DFT results

Compound, Space group, System, Method, Result
BaGa2B2O7, Cmcm, "(111) slab, terminated by half a layer of O, with GaB, O, O, half a layer of O and BO beneath", r²SCAN, filled surface-state level above Ev 0.93 eV; energy separation of unfilled surface states below the conduction-band bottom 0.14 eV; mean in-plane tensile surface stress -0.3 N/m
calcium dialuminate, C2/c, "(20-1) slab, Al-terminated, with 2 O beneath", r²SCAN, filled surface-state level above Ev 1.25 eV; energy separation of unfilled surface states below the conduction-band bottom 0.12 eV; mean in-plane tensile surface stress 0.8 N/m
hafnium germanate, I41/a, "(101) slab, HfO-terminated, with O beneath", r²SCAN, filled surface-state level above Ev 0.49 eV; energy separation of unfilled surface states below the conduction-band bottom 0.35 eV; mean in-plane tensile surface stress 1.1 N/m
strontium fluoroberyllate, P21/c, "(11-1) slab, terminated by F (out of 3 F), with 2 F (out of 3 F) and Sr beneath", r²SCAN, filled surface-state level above Ev 0.49 eV; energy separation of unfilled surface states below the conduction-band bottom 0.32 eV; mean in-plane tensile surface stress 1.4 N/m
tetragonal perovskite strontium hafnate, -, "(100) slab, O-terminated, with SrHfO beneath", r²SCAN, filled surface-state level above Ev 0.27 eV; mean in-plane tensile surface stress 0.5 N/m
zircon-type ScAsO4, I41/amd, "(101) surface, ending in Sc over 2 O", r²SCAN, filled surface-state level above Ev 0.51 eV; mean in-plane tensile surface stress 0.3 N/m
NiVO3, P-1, "(010) slab, O-terminated, with Ni beneath", r2SCAN+U, filled surface-state level above Ev 0.11 eV; mean in-plane tensile surface stress -0.5 N/m
Ba2SnS4, Ama2, "(110) slab, S-terminated, with S and S beneath", r2SCAN+rVV10, filled surface-state level above Ev 0.14 eV; mean in-plane tensile surface stress 0.5 N/m
beta-calcium tetraborate, -, "(010) slab, terminated by 2 O, with CaB2 beneath", r²SCAN, filled surface-state level above Ev 0.75 eV; energy separation of unfilled surface states below the conduction-band bottom 1.19 eV; mean in-plane tensile surface stress -0.4 N/m
spurrite Ca5Si2O8(CO3), -, "(010) slab, terminated by half a layer of Ca4O2, with CaO2, CaO4, O2C, SiO, Ca2Si2O2, SiO, O2C, CaO4, CaO2, Ca4O2 and CaO2 beneath", r²SCAN, filled surface-state level above Ev 0.15 eV; energy separation of unfilled surface states below the conduction-band bottom 1.05 eV; mean in-plane tensile surface stress 0.3 N/m
dolomite-type MnSn(BO3)2, -, "(01-12) slab, terminated by half a layer of O, with half a layer of B2O2, half a layer of O and MnSn beneath", r2SCAN+U, filled surface-state level above Ev 0.12 eV; energy separation of unfilled surface states below the conduction-band bottom 0.12 eV; mean in-plane tensile surface stress 1.0 N/m
SrRu2O6, P-31m, "(10-10) slab, terminated by 2 O, with Ru beneath", r²SCAN, filled surface-state level above Ev 0.68 eV; mean in-plane tensile surface stress -0.2 N/m
CdSc2Se4, Fd-3m, "(110) slab, terminated by half a layer of Sc, with Se beneath", r2SCAN+rVV10, filled surface-state level above Ev 0.24 eV; mean in-plane tensile surface stress 0.0 N/m
WOF3, P212121, "(001) slab, terminated by half a layer of F, with W, OF, OF, W, 4 F and W beneath", r2SCAN+U, filled surface-state level above Ev 0.56 eV; mean in-plane tensile surface stress -0.1 N/m
Pb2PdBr6, P21/c, "(111) slab, Br-terminated, with Br and Br beneath", r2SCAN+rVV10, filled surface-state level above Ev 0.16 eV; mean in-plane tensile surface stress 0.4 N/m
Sr2VN3, C2/c, "(001) slab, N-terminated, with Sr beneath", r²SCAN, filled surface-state level above Ev 0.14 eV; mean in-plane tensile surface stress 1.3 N/m
CuCr2O4, I41/amd, "(110) surface, ending in half a plane of Cu over 2 O", r²SCAN, filled surface-state level above Ev 0.13 eV; mean in-plane tensile surface stress -0.7 N/m
BaAl2O4, P6322, "(10-11) surface, ending in half a plane of O over O and Al", r²SCAN, filled surface-state level above Ev 2.24 eV; energy separation of unfilled surface states below the conduction-band bottom 0.64 eV; mean in-plane tensile surface stress 0.3 N/m
Ba2CaMgAl2F14, C2/c, "(100) slab, F-terminated, with Ba beneath", r²SCAN, filled surface-state level above Ev 0.27 eV; mean in-plane tensile surface stress 0.4 N/m
Y4Zr3O12, P-1, "(031) slab, ZrO2-terminated, with Y4ZrO8 beneath", r²SCAN, filled surface-state level above Ev 0.78 eV; energy separation of unfilled surface states below the conduction-band bottom 0.35 eV; mean in-plane tensile surface stress 1.1 N/m
NiPdF6, R-3, "(0001) slab, terminated by half a layer of Ni, with 3 F beneath", r2SCAN+U, filled surface-state level above Ev 1.12 eV; mean in-plane tensile surface stress -1.5 N/m
bismuth octaborate, P-1, "(100) slab, BiB2O7-terminated, with BO beneath", r²SCAN, filled surface-state level above Ev 0.38 eV; energy separation of unfilled surface states below the conduction-band bottom 1.00 eV; mean in-plane tensile surface stress -0.2 N/m